First-principles data

Q: What does DFT-r2SCAN give for intermetallic Ti4Co5Al in P4/mmm?
A: The d(log moment)/d(log volume) is 2.11 and the incompressibility K is 164 GPa.

Task: estimate the DFT-r2SCAN result for intermetallic Hf2Fe3Ir in R-3m.
Answer: d(log moment)/d(log volume) 1.02 and incompressibility K 179 GPa